DFT results

## orthorhombic Zr3SiSe (Cmcm, #63), +1.6% biaxial strain in the (001) plane
r2SCAN results
first-shell Zr bond distance (max.): 2.818 Å
strain along the (001) plane normal: -1.426 %